Simulation summary

CaSiB (#187)
functional: r2SCAN meta-GGA
reflectance at a wavelength of 450 nm: 28 %
reflectance at a wavelength of 550 nm: 24 %
reflectance at a wavelength of 633 nm: 25 %
reflectance at a wavelength of 650 nm: 25 %

InPt4MgSc2 (#123)
functional: r2SCAN meta-GGA
reflectance at a wavelength of 450 nm: 34 %
reflectance at a wavelength of 550 nm: 52 %
reflectance at a wavelength of 633 nm: 73 %
reflectance at a wavelength of 650 nm: 75 %

CuSe (#216)
functional: r2SCAN meta-GGA
reflectance at a wavelength of 450 nm: 29 %
reflectance at a wavelength of 550 nm: 81 %
reflectance at a wavelength of 633 nm: 85 %
reflectance at a wavelength of 650 nm: 86 %

SnTi4C2Sb (#187)
functional: r2SCAN meta-GGA
reflectance at a wavelength of 450 nm: 42 %
reflectance at a wavelength of 550 nm: 47 %
reflectance at a wavelength of 633 nm: 49 %
reflectance at a wavelength of 650 nm: 50 %

Pd8Cu2Sb (C2/m)
functional: r2SCAN meta-GGA
reflectance at a wavelength of 450 nm: 57 %
reflectance at a wavelength of 550 nm: 61 %
reflectance at a wavelength of 633 nm: 63 %
reflectance at a wavelength of 650 nm: 64 %

LaPd2GeSi (I4mm)
functional: r2SCAN meta-GGA
reflectance at a wavelength of 450 nm: 37 %
reflectance at a wavelength of 550 nm: 42 %
reflectance at a wavelength of 633 nm: 48 %
reflectance at a wavelength of 650 nm: 51 %

GaIrRhFe (#216)
functional: r2SCAN meta-GGA
reflectance at a wavelength of 450 nm: 58 %
reflectance at a wavelength of 550 nm: 57 %
reflectance at a wavelength of 633 nm: 53 %
reflectance at a wavelength of 650 nm: 52 %

Sn4CuPd3Sr2 (#115)
functional: r2SCAN meta-GGA
reflectance at a wavelength of 450 nm: 43 %
reflectance at a wavelength of 550 nm: 62 %
reflectance at a wavelength of 633 nm: 69 %
reflectance at a wavelength of 650 nm: 70 %